## monoclinic Fe2GaPt2 (space group C2/m)
DFT (r2SCAN) results
volume of the unit cell (Z = 2): 139.5 Å³
volume per atom: 13.95 Å³